According to hybrid DFT (HSE06), a (100) thin film of Ca₂Cu₂Ga (~8 Å thick) has a workfunction of 3.17 eV.